Computed values

## C2H5CdN3O5S in P-1
r2SCAN+rVV10 results
nearest-neighbour Cd–O distance: 2.30 Å

## SrAu2Zn6 in P4/mmm
r2SCAN results
nearest-neighbour Au–Zn distance: 2.62 Å
shortest Zn–Zn distance: 2.67 Å
nearest-neighbour Sr–Au distance: 3.28 Å

## Sr$_{2}$La$_{4}$P$_{3}$O$_{2}$ in I4/mmm, no. 139
r2SCAN+rVV10 results
nearest-neighbour La–O distance: 2.44 Å
nearest-neighbour Sr–O distance: 2.44 Å
nearest-neighbour La–P distance: 3.05 Å
nearest-neighbour Sr–P distance: 3.10 Å

## CdSiO3 in C2/c
r2SCAN results
nearest-neighbour Si–O distance: 1.60 Å
nearest-neighbour Cd–O distance: 2.15 Å

## Tl$_{6}$MgCl$_{8}$ in Fm$\bar{3}$m, no. 225
r2SCAN+rVV10 results
nearest-neighbour Mg–Cl distance: 2.55 Å
nearest-neighbour Tl–Cl distance: 3.14 Å

## Mg$_{2}$Co$_{5}$Ge$_{4}$ in Fmmm, no. 69
r2SCAN results
nearest-neighbour Co–Ge distance: 2.29 Å
nearest-neighbour Mg–Ge distance: 2.93 Å

## Ca$_{2}$RhZn$_{3}$ in P6$_{3}$/mmc, no. 194
r2SCAN results
shortest Zn–Zn distance: 2.60 Å
nearest-neighbour Rh–Zn distance: 2.70 Å
nearest-neighbour Ca–Rh distance: 3.14 Å

## PtZnIn in F-43m
r2SCAN results
nearest-neighbour Pt–In distance: 2.67 Å
nearest-neighbour Pt–Zn distance: 2.67 Å

## YAg5Se4 in Immm
r2SCAN results
nearest-neighbour Ag–Se distance: 2.66 Å
nearest-neighbour Y–Se distance: 2.91 Å

## GaAlTe2 in Pnma
r2SCAN+rVV10 results
nearest-neighbour Al–Te distance: 2.62 Å
nearest-neighbour Ga–Te distance: 2.96 Å

## La$_{5}$Si$_{2}$As in I4/mcm, no. 140
r2SCAN results
shortest Si–Si distance: 2.55 Å
nearest-neighbour La–Si distance: 3.13 Å
nearest-neighbour La–As distance: 3.30 Å

## MnPt$_{6}$Al$_{5}$ in C2/m, no. 12
r2SCAN results
nearest-neighbour Pt–Al distance: 2.59 Å
nearest-neighbour Mn–Al distance: 2.76 Å

## CuGeSbO$_{5}$ in C2/c, no. 15
r2SCAN results
nearest-neighbour Ge–O distance: 1.75 Å
nearest-neighbour Cu–O distance: 1.94 Å
nearest-neighbour Sb–O distance: 1.97 Å

## Sc$_{3}$OsC$_{4}$ in C2/m, no. 12
r2SCAN results
shortest C–C distance: 1.44 Å
nearest-neighbour Os–C distance: 2.19 Å
nearest-neighbour Sc–C distance: 2.34 Å

## Ta$_{3}$Ga in Cmcm, no. 63
r2SCAN results
nearest-neighbour Ta–Ga distance: 2.75 Å
shortest Ta–Ta distance: 2.80 Å

## Li$_{2}$BeBr$_{4}$ in I$\bar{4}$2m, no. 121
r2SCAN+rVV10 results
nearest-neighbour Be–Br distance: 2.19 Å
nearest-neighbour Li–Br distance: 2.51 Å

## Co2As in P-62m
r2SCAN results
nearest-neighbour Co–As distance: 2.23 Å

## PtNiFe2N in P4/mmm
r2SCAN results
nearest-neighbour Ni–N distance: 1.89 Å
nearest-neighbour Fe–N distance: 1.93 Å
nearest-neighbour Fe–Pt distance: 2.70 Å

## CaMgAg$_{4}$Ga$_{2}$ in R$\bar{3}$m, no. 166
r2SCAN results
nearest-neighbour Mg–Ag distance: 2.63 Å
nearest-neighbour Ag–Ga distance: 2.71 Å
nearest-neighbour Ca–Ag distance: 3.05 Å

## NiPdZnGa in F$\bar{4}$3m, no. 216
r2SCAN results
nearest-neighbour Ni–Ga distance: 2.57 Å
nearest-neighbour Ni–Zn distance: 2.57 Å
nearest-neighbour Pd–Zn distance: 2.57 Å

## CoCmO3 in R-3c
r2SCAN+U results
nearest-neighbour Co–O distance: 1.93 Å
nearest-neighbour distance d(Cm–O): 2.32 Å

## Fr2RaU2O7 in I4/mmm
r2SCAN+U results
nearest-neighbour U–O distance: 1.97 Å
nearest-neighbour Ra–O distance: 3.01 Å
nearest-neighbour Fr–O distance: 3.18 Å

## LiPa2TaO8 in Cmmm
r2SCAN results
nearest-neighbour Ta–O distance: 1.99 Å
nearest-neighbour Li–O distance: 2.05 Å
nearest-neighbour Pa–O distance: 2.14 Å

## La$_{2}$CS in R$\bar{3}$m, no. 166
r2SCAN results
nearest-neighbour La–C distance: 2.74 Å
nearest-neighbour La–S distance: 3.02 Å